Simulation summary

Formula, Symmetry, Theory, Remark, Result
MoMn2S4Se2, P3m1, r²SCAN+rVV10, doubtful, volume of the conventional unit cell 176.3 Å³; number of formula units Z 1; volume per atom 19.59 Å³
SiSe2, P6_3/mmc, PBEsol+D3, -, volume of the conventional unit cell (6 atoms) 115.6 Å³
BiTi2Sc2Sb, Cmcm, MACE-MPA-0 (machine-learned potential), -, volume of the conventional unit cell (Z = 4) 516.7 Å³
ScMg2Bi, P4/mmm, r2SCAN, -, volume of the conventional unit cell 93.28 Å³; number of atoms in the cell 4; volume per atom 23.32 Å³
Pd2CuF6, P2_1/c, r2SCAN, -, volume of the conventional unit cell 235.1 Å³; number of formula units Z 2
ordered NaBr0.5I0.5, P4/mmm, r²SCAN0, -, volume of the conventional unit cell (4 atoms) 119.5 Å³; volume per atom 29.87 Å³
thiospinel Ir2CuS4, -, PBE, -, volume of the conventional unit cell 976.6 Å³; number of formula units Z 8; volume per atom 17.44 Å³
Mg4SrGe3, P4/mmm, r2SCAN, -, volume of the conventional unit cell 180.6 Å³; number of formula units Z 1; volume per atom 22.58 Å³
RbKO, P4/nmm, r2SCAN, -, volume of the conventional unit cell 142.4 Å³; number of atoms in the cell 6; volume per atom 23.73 Å³
Ag2CuTeS3Cl, Cm, PBE, -, volume of the conventional unit cell 382.9 Å³; number of atoms in the cell 16
cubic BaZrO3, Pm-3m, SevenNet-0 (machine-learned potential), -, volume of the conventional unit cell (Z = 1) 77.02 Å³; volume per atom 15.40 Å³
ZnSn3O4, Cmmm, PBEsol, -, volume of the conventional unit cell 225.1 Å³; number of formula units Z 2
CdNa2SiSe4, I-42m, AM05, -, volume of the conventional unit cell (Z = 2) 381.4 Å³
VHf6As2, P-62m, r2SCAN, -, volume of the conventional unit cell 172.9 Å³; number of atoms in the cell 9
MoNb5, P4/mmm, AM05, -, volume of the conventional unit cell 101.8 Å³; number of atoms in the cell 6
delta-TiH2, Fm-3m, PBE, -, volume of the conventional unit cell 86.52 Å³; number of atoms in the cell 12; volume per atom 7.210 Å³
O3-RhNaO2, -, PBEsol, -, volume of the conventional unit cell (hexagonal axes) 128.6 Å³; number of atoms in the cell 12; volume per atom 10.71 Å³
CuO, P4_2/mmc, vdW-DF-cx, -, volume of the conventional unit cell 43.60 Å³; number of formula units Z 2; volume per atom 10.90 Å³
CaNi4Pt4Al4, I4/mmm, PBE, -, volume of the conventional unit cell (26 atoms) 388.4 Å³; volume per atom 14.94 Å³
Al2GeSiO7, Cm, SevenNet-l3i5 (machine-learned potential), -, volume of the conventional unit cell 236.4 Å³; number of atoms in the cell 22
Al2GaIn2N5, I-4m2, PBEsol, -, volume of the conventional unit cell 249.8 Å³; number of formula units Z 2; volume per atom 12.49 Å³
Al3FeMn2, P4/mmm, r2SCAN, -, volume of the conventional unit cell 79.56 Å³; number of formula units Z 1; volume per atom 13.26 Å³
AuAgK2Te2, C2/m, r²SCAN+D3(BJ), -, volume of the conventional unit cell 399.2 Å³; number of formula units Z 2; volume per atom 33.26 Å³
AlInPAs, P3m1, PET-MAD-S 1.6+D3(BJ) (machine-learned potential), -, volume of the conventional unit cell 95.77 Å³; number of formula units Z 1
NdOBr, P4/nmm, PBEsol, not the ground state, volume of the conventional unit cell 117.2 Å³; number of atoms in the cell 6
Rb2CuF5, P4/mmm, HSE06, -, volume of the conventional unit cell 151.4 Å³; number of atoms in the cell 8
Ge3SSe5, P3m1, rVV10, -, volume of the conventional unit cell 209.2 Å³; number of atoms in the cell 9
strontium hexaferrite (Fe12SrO19), -, PBE+D3, D3 may have made this false, volume of the conventional unit cell 671.4 Å³; number of atoms in the cell 64
ReAlSi, Cmcm, r2SCAN, -, volume of the conventional unit cell (12 atoms) 161.2 Å³; volume per atom 13.43 Å³
Ti4AlGa, Cmmm, PBEsol, -, volume of the conventional unit cell 192.5 Å³; number of formula units Z 2
NbZrC2, Pmmn, r2SCAN, -, volume of the conventional unit cell (8 atoms) 96.75 Å³
ScMgNi5, R-3m, r2SCAN, -, "volume of the conventional unit cell (hexagonal axes, 126 atoms) 1619 Å³"